Simulation summary

- Pb₂SiS₄ [P2₁/c]: HSE theoretical Eg 2.97 eV
- YSbSe₃ [P2₁/m], at 600 K: r2SCAN+rVV10 median speed of the phonons responsible for heat conduction along the hardest heat-flow direction 1.1 km s⁻¹, median phonon scattering time for heat-carrying modes in the direction of poorest heat conduction 36 ps
- ScNiGa₂ [Cmcm]: r²SCAN average phonon frequency of the Sc atoms 195 1/cm, average phonon frequency of the Ni atoms 188 1/cm, average phonon frequency of the Ga atoms 165 1/cm
- defect pyrochlore PbTcO₃: r²SCAN bulk elastic modulus 163 GPa
- Cs₂Tb₆N₂Te₇ [C2/m]: r2SCAN+rVV10 (remark: 4f levels left out) theoretical lowest direct bandgap 1.15 eV, theoretical band gap with SOC 0.89 eV, theoretical minimum vertical band gap in the presence of SOC 1.01 eV
- Sr₆Se₅S [C2/m]: r2SCAN+rVV10 E_form -2.40 eV per atom
- AgHg2AlS4 [I-42m], (101) surface, ending in half a plane of Ag over S, from the bulk band edges: HSE surface electron affinity 4.99 eV
- Mg₃Si₄O₁₀(O₂) [Cc], (102) surface: r2SCAN+rVV10 (remark: perhaps lowered by a distortion) E_surf 1.53 J m-2
- Cu₃PSe₂S₂ [Pc]: r²SCAN net magnetic moment μ 0.00 μB per atom
- ScCuIn₂ [I4/mmm]: r²SCAN hyperbolic spectral bandwidth Δ(ħω) 0.00 eV, absorptive part ε2 of the interband dielectric function averaged from 800 to 2500 nm 40
- HgCd₂S₃ [Cc], Cd-on-Hg antisite, in the growth that favours it most: r2SCAN+rVV10 with HSE06 band edges energy of defect formation with the Fermi level at the gap centre -0.09 eV
- MnPd2Cu2Au [Pmc21]: r²SCAN Mn 3d partial density of states at the Fermi level per eV per Mn atom 0.21, Pd 4d partial density of states at the Fermi level per eV per Pd atom 0.19, Cu 3d partial density of states at the Fermi level per eV per Cu atom 0.11, Au 5d partial density of states at the Fermi level per eV per Au atom 0.051
- SrPt2In2 [I4/mmm]: r²SCAN average Sr Bader charge 1.46 e, average Pt Bader charge -1.26 e, average In Bader charge 0.53 e
- Ca3Fe2O5Br2 [I4/mmm]: r2SCAN+U+rVV10 electron effective mass in the ab plane 19 m_0
- Nb₁₅W [Cmmm]: r²SCAN ε2^inter(0.5 eV) 37, ε2^inter(0.75 eV) 12, ε2^inter(1 eV) 9.0, ε2^inter(1.25 eV) 11, ε2^inter(1.5 eV) 15, ε2^inter(2 eV) 19
- Pd₆CuAl₂(001) surface [Fmmm], 12.1 Å film: GGA-PBEsol E_surf 1.77 J m-2